formula; space group; case; method; remark; result; measured
BeZnS2; Pmc21; -; LDA; -; computed band gap 3.00 eV; -
Nb3Ta2Ti; #123; under uniaxial strain of +3% in the [110] direction, other dimensions fixed; PBEsol; -; lowest optical phonon at the zone centre (negative if imaginary) 48.41 cm⁻¹; -
NaCl-type barium selenide; -; (100) facet, top layer BaSe, then BaSe; r2SCAN+rVV10; -; "filled surface states above valence top 0.15 eV; tensile surface stress averaged over directions 0.6 N/m"; -
SnHgAg2S3Te; #8; neutral missing Sn atom (VSn), supercell of 32 atoms; r2SCAN50; -; "computed widest gap near the Fermi level 3.406 eV; computed gap between filled and empty levels 3.406 eV"; -
lithium strontium phosphate (LiSrPO4); #169; -; r2SCAN; -; "nearest neighbours (P–O) 1.54 Å; nearest neighbours (Li–O) 1.87 Å; nearest neighbours (Sr–O) 2.54 Å"; -
Zn3Ba2; #166; -; PBEsol; -; volume 31.4 Å³ per atom; -
Rh5Ir2Zn; I4/mmm; -; r2SCAN; -; "interband ε2 (3 eV) 17; interband ε2 (5 eV) 5.2"; -
NbBaO2N; #99; -; r2SCAN; -; formation energy -2.52 eV per atom; -
Ga5Al7; C2/m; neutral Ga vacancy (next to 8 Al and 4 Ga), 36-atom cell, Al-rich; SCAN+rVV10; doubtful: it includes the strain energy of another functional's geometry; formation energy 0.46 eV; -
Nb5B3; #62; -; r2SCAN; -; formation energy -0.63 eV per atom; -
CuAuPt2; #123; same cell size and shape as Ni2AuCu; HSE06; -; lowest optical phonon at the zone centre (negative if imaginary) 129.4 cm⁻¹; -
MoW2Ta3; #123; -; r2SCAN; -; "colour CIELAB (L*) 75; colour CIELAB (a*) 4; colour CIELAB (b*) 0.00; colour CIELAB (C*) 4"; -
copper indium telluride (CuInTe2); #122; -; PBEsol; -; "lowest optical phonon at the zone centre (negative if imaginary) 48.08 cm⁻¹; mean lattice thermal conductivity at 300 K 8.514 W/(m K); lattice thermal conductivity across the c axis at 300 K 8.636 W/(m K); mean lattice thermal conductivity at 300 K with a single isotope of each element 8.640 W/(m K)"; thermal conductivity = 4.9 W/(m K) (chalcopyrite, 300 K)
La3SbS6; #36; small hole polaron; r2SCAN+rVV10; -; "trapping energy 0.36 eV; level above valence band 0.92 eV; distortion energy 0.56 eV"; -
SnNi2Zr2; #65; -; SevenNet-l3i5 (machine-learned potential); -; lowest optical phonon at the zone centre (negative if imaginary) 65.86 cm⁻¹; -
In2Au3Pd2; #12; -; r2SCAN; -; "mean Bader basin volume (Pd) 16.8 Å³; mean Bader basin volume (Au) 19.6 Å³; mean Bader basin volume (In) 15.5 Å³"; -
Au4Ag2MgSr; #166; -; r2SCAN; -; "quadrupole coupling size (Mg) 1.93 MHz; highest NQR line (Mg) 0.580 MHz; field gradient Vzz (Ag) 5.40 ×10²¹ V/m²; field gradient's asymmetry (Ag) 0.00"; -
FeCr4Nb5; #123; -; r2SCAN; -; "field gradient Vzz (Fe) -2.03 ×10²¹ V/m²; field gradient's asymmetry (Fe) 0.00"; -
Sc4CoNi2Pd; R-3m; -; r2SCAN; -; largest spin moment within a sphere 1.39 μB; -
Sc2MnAlBi; P21/m; -; r2SCAN+rVV10; -; volume 22.1 Å³ per atom; -
Sc4Co3Pt; Pmmm; -; r2SCAN; -; "permittivity at 633 nm (ε1) 5.0; permittivity at 633 nm (ε2) 18"; -
In3RhLa3Ge2; #189; -; r2SCAN; -; "interband ε2 (0.5 eV) 9.7; interband ε2 (0.75 eV) 14; interband ε2 (1 eV) 19; interband ε2 (1.25 eV) 23; interband ε2 (1.5 eV) 31; interband ε2 (2 eV) 26"; -
Ni11HfP; #12; -; r2SCAN; -; site moments (Hf) -0.08 μB; -
beta-copper thiocyanate; #186; (21-30) facet, top layer CuSCN, then CuSCN, from the bulk band edges; r2SCAN; -; surface electron affinity 2.96 eV; -
Ga10Os3Tm2; #127; -; r2SCAN; -; bulk modulus 144 GPa; -
Al5CuPtLa; #44; -; r2SCAN; -; "permittivity at 633 nm (ε1) 3.3; permittivity at 633 nm (ε2) 29"; -
AlCoFe2C; #123; -; r2SCAN; -; "field gradient Vzz (Fe) -7.65 ×10²¹ V/m²; field gradient's asymmetry (Fe) 0.10; field gradient Vzz (Co) 1.42 ×10²¹ V/m²; field gradient's asymmetry (Co) 0.45; quadrupole coupling size (Co) 14.4 MHz; highest NQR line (Co) 3.03 MHz"; -
HZO (HfZrO4); #7; H–Mg complex (H_{i}–Mg_{Hf}), ordered alloy; PBE0; "the host may rearrange around Mg_Hf–H_i(+1); the host may rearrange around Mg_Hf(0)"; binding energy (positive if they attract) (Mg_Hf(0) + H_i(+1) → Mg_Hf–H_i(+1)) 0.85 eV; -
Cs2US2Cl4; C2/m; -; r2SCAN+rVV10; -; distance to the next valence band 0.00 eV; -
Na2CoTeO6; Cc; -; r2SCAN+U; -; "mean Bader basin volume (Na) 8.0 Å³; mean Bader basin volume (Co) 6.7 Å³; mean Bader basin volume (Te) 8.8 Å³; mean Bader basin volume (O) 14.2 Å³"; -
Sc4TaRu5; P4/mmm; -; r2SCAN; -; "unscreened plasma energy of free electrons 5.75 eV; least unscreened plasma energy over polarisations 4.87 eV; lowest plasmon 11.68 eV; sunlight absorbed by an opaque piece 44 %; daylight through a 10 nm film 28 %; width of hyperbolic range 0.00 eV"; -
C9H11NO4S; #4; -; r2SCAN+rVV10; -; computed least direct gap 4.43 eV; -